DFT results

ErFe4Al8 [I4/mmm]; DFT (r2SCAN); energy above hull (E_hull): 0.0 meV per atom; total DOS at the Fermi energy: 0.46 per eV per atom; bare electronic specific heat coefficient γ: 14.2 mJ/(mol K²); ρ: 5.35 g/cm³; total moment (4f moments not included): 6.97 μB per formula unit
ScCu3 [Pmmn]; DFT (r2SCAN); energy above hull (E_hull): 35 meV per atom; atomisation energy per atom: 4.12 eV atom⁻¹; total DOS at the Fermi energy: 0.42 per eV per atom; bare electronic specific heat coefficient γ: 3.92 mJ/(mol K²); ρ: 7.05 g/cm³
Ba4NiZn3 [Pmm2]; DFT (r2SCAN); energy above hull (E_hull): 74 meV per atom; atomisation energy per atom: 2.25 eV atom⁻¹; total DOS at the Fermi energy: 0.81 per eV per atom; bare electronic specific heat coefficient γ: 15.28 mJ/(mol K²); ρ: 4.70 g/cm³
Zr2Pd3Al [P63/mmc]; DFT (r2SCAN); energy above hull (E_hull): 79 meV per atom; atomisation energy per atom: 5.27 eV atom⁻¹; total DOS at the Fermi energy: 0.62 per eV per atom; bare electronic specific heat coefficient γ: 8.82 mJ/(mol K²); ρ: 8.57 g/cm³
Y4CS3 [Cmmm]; DFT (r2SCAN); energy above hull (E_hull): 5 meV per atom; atomisation energy per atom: 6.06 eV atom⁻¹; total DOS at the Fermi energy: 0.26 per eV per atom; bare electronic specific heat coefficient γ: 4.96 mJ/(mol K²); ρ: 4.78 g/cm³
ordered NiTe1.5Se0.5 [C2/m]; r2SCAN+rVV10; energy above hull (E_hull): 11 meV per atom; atomisation energy per atom: 3.60 eV atom⁻¹; total DOS at the Fermi energy: 0.50 per eV per atom; bare electronic specific heat coefficient γ: 3.51 mJ/(mol K²); ρ: 7.44 g/cm³; SOC-corrected formation energy: -0.258 eV atom⁻¹
NaSrAg2Te4 [I4mm]; r2SCAN+rVV10; energy above hull (E_hull): 9 meV per atom; atomisation energy per atom: 3.19 eV atom⁻¹; total DOS at the Fermi energy: 0.20 per eV per atom; bare electronic specific heat coefficient γ: 3.84 mJ/(mol K²); ρ: 6.24 g/cm³; SOC-corrected formation energy: -0.757 eV atom⁻¹
Sc3NiIr2 [P-3m1]; DFT (r2SCAN); energy above hull (E_hull): 2 meV per atom; atomisation energy per atom: 6.09 eV atom⁻¹; total DOS at the Fermi energy: 0.45 per eV per atom; bare electronic specific heat coefficient γ: 6.36 mJ/(mol K²); ρ: 9.79 g/cm³; SOC-corrected formation energy: -0.910 eV atom⁻¹
Mg4PdAu2 [R-3m]; DFT (r2SCAN); energy above hull (E_hull): 0.0 meV per atom; atomisation energy per atom: 3.16 eV atom⁻¹; total DOS at the Fermi energy: 0.33 per eV per atom; bare electronic specific heat coefficient γ: 5.46 mJ/(mol K²); ρ: 7.63 g/cm³; SOC-corrected formation energy: -0.627 eV atom⁻¹
Sr2Zn3Al4Sn [P-4m2]; DFT (r2SCAN); energy above hull (E_hull): 55 meV per atom; atomisation energy per atom: 2.86 eV atom⁻¹; total DOS at the Fermi energy: 0.26 per eV per atom; bare electronic specific heat coefficient γ: 6.1 mJ/(mol K²); ρ: 4.59 g/cm³; SOC-corrected formation energy: -0.301 eV atom⁻¹
Ca3LaIr2 [C2/m]; DFT (r2SCAN); energy above hull (E_hull): 31 meV per atom; atomisation energy per atom: 4.53 eV atom⁻¹; total DOS at the Fermi energy: 0.52 per eV per atom; bare electronic specific heat coefficient γ: 7.38 mJ/(mol K²); ρ: 6.74 g/cm³; SOC-corrected formation energy: -0.425 eV atom⁻¹
Ti2Cu2Au [P4/mbm]; DFT (r2SCAN); energy above hull (E_hull): 81 meV per atom; atomisation energy per atom: 4.30 eV atom⁻¹; total DOS at the Fermi energy: 0.96 per eV per atom; bare electronic specific heat coefficient γ: 11.35 mJ/(mol K²); ρ: 9.46 g/cm³; SOC-corrected formation energy: -0.204 eV atom⁻¹
Sr2Cu4GeSb3 [P-4m2]; DFT (r2SCAN); energy above hull (E_hull): 17 meV per atom; atomisation energy per atom: 3.55 eV atom⁻¹; total DOS at the Fermi energy: 0.28 per eV per atom; bare electronic specific heat coefficient γ: 6.6 mJ/(mol K²); ρ: 6.75 g/cm³; SOC-corrected formation energy: -0.484 eV atom⁻¹
La4CoSn2 [P21/m]; DFT (r2SCAN); energy above hull (E_hull): 62 meV per atom; atomisation energy per atom: 4.44 eV atom⁻¹; total DOS at the Fermi energy: 0.51 per eV per atom; bare electronic specific heat coefficient γ: 8.33 mJ/(mol K²); ρ: 6.47 g/cm³; SOC-corrected formation energy: -0.593 eV atom⁻¹
CaAu8Sn3 [R3m]; DFT (r2SCAN); energy above hull (E_hull): 112 meV per atom; atomisation energy per atom: 3.44 eV atom⁻¹; total DOS at the Fermi energy: 0.28 per eV per atom; bare electronic specific heat coefficient γ: 7.8 mJ/(mol K²); ρ: 13.13 g/cm³; SOC-corrected formation energy: -0.173 eV atom⁻¹
Ce3Pu2O9 [I-4m2]; r2SCAN+U; energy above hull (E_hull): 76 meV per atom; total DOS at the Fermi energy: 0.46 per eV per atom; bare electronic specific heat coefficient γ: 15.1 mJ/(mol K²); ρ: 8.53 g/cm³; total DOS at the Fermi energy calculated with SOC: 0.51 per eV per atom
tetragonal Rh2CoSb; DFT (r2SCAN); energy above hull (E_hull): 37 meV per atom; atomisation energy per atom: 4.78 eV atom⁻¹; total DOS at the Fermi energy: 0.30 per eV per atom; bare electronic specific heat coefficient γ: 2.80 mJ/(mol K²); ρ: 11.02 g/cm³; SOC-corrected formation energy: -0.236 eV atom⁻¹
MgMn3Rh3P4 [P-6m2]; DFT (r2SCAN); energy above hull (E_hull): 1 meV per atom; atomisation energy per atom: 4.51 eV atom⁻¹; total DOS at the Fermi energy: 0.42 per eV per atom; bare electronic specific heat coefficient γ: 10.8 mJ/(mol K²); ρ: 6.80 g/cm³
LaSn3S6 [P21/m]; r2SCAN+rVV10; energy above hull (E_hull): 89 meV per atom; atomisation energy per atom: 4.26 eV atom⁻¹; total DOS at the Fermi energy: 0.40 per eV per atom; bare electronic specific heat coefficient γ: 9.3 mJ/(mol K²); ρ: 4.78 g/cm³; SOC-corrected formation energy: -0.948 eV atom⁻¹
TaNiRhCu [I-4m2]; DFT (r2SCAN); energy above hull (E_hull): 4 meV per atom; atomisation energy per atom: 5.85 eV atom⁻¹; total DOS at the Fermi energy: 0.44 per eV per atom; bare electronic specific heat coefficient γ: 4.16 mJ/(mol K²); ρ: 12.72 g/cm³; SOC-corrected formation energy: -0.365 eV atom⁻¹
Sc3Pd [Cmcm]; DFT (r2SCAN); energy above hull (E_hull): 41 meV per atom; atomisation energy per atom: 4.50 eV atom⁻¹; total DOS at the Fermi energy: 0.85 per eV per atom; bare electronic specific heat coefficient γ: 8.00 mJ/(mol K²); ρ: 4.57 g/cm³
PdCu3Zn4 [P4/mmm]; DFT (r2SCAN); energy above hull (E_hull): 15 meV per atom; atomisation energy per atom: 2.93 eV atom⁻¹; total DOS at the Fermi energy: 0.27 per eV per atom; bare electronic specific heat coefficient γ: 5.12 mJ/(mol K²); ρ: 9.00 g/cm³
PdCu4Ga4 [I4/mmm]; DFT (r2SCAN); energy above hull (E_hull): 108 meV per atom; atomisation energy per atom: 3.58 eV atom⁻¹; total DOS at the Fermi energy: 0.25 per eV per atom; bare electronic specific heat coefficient γ: 5.40 mJ/(mol K²); ρ: 8.75 g/cm³
IrZnB [P21/m]; DFT (r2SCAN); energy above hull (E_hull): 33 meV per atom; atomisation energy per atom: 5.21 eV atom⁻¹; total DOS at the Fermi energy: 0.31 per eV per atom; bare electronic specific heat coefficient γ: 2.16 mJ/(mol K²); ρ: 12.52 g/cm³; SOC-corrected formation energy: -0.272 eV atom⁻¹